1. amorphous Fe64Ni21B15: r2SCAN meta-GGA (remark: a learned potential made the glass; this method failed its lab check) vibrational thermal conductivity κ_vib (300 K) 0.98 W/mK
2. amorphous Ni65Hf16N10Co9: r2SCAN meta-GGA (remark: a learned potential made the glass; this method failed its lab check) vibrational thermal conductivity κ_vib (300 K) 0.68 W/mK